Simulation summary

Calculations on TiMoCu2 (P4mm) with r²SCAN yield a cell volume V of 55.73 Å³ and a number of formula units Z of 1. With GGA-PBE, we obtain for B1 AlAs a cell volume (8 atoms) of 149.9 Å³.